Simulation summary

Hg2In2Sr (I4/mmm) was studied in r²SCAN, where its N(E_F) equals 0.38 per eV per atom.
Mo3Ta (Immm) was studied in r²SCAN, where its N(E_F) equals 0.43 per eV per atom.
Within r²SCAN, GaNV2 (R-3m) is found to have a N(E_F) of 0.62 per eV per atom.
Bi5Se8 (F-43m) was studied in r²SCAN+rVV10, where its N(E_F) equals 0.60 per eV per atom.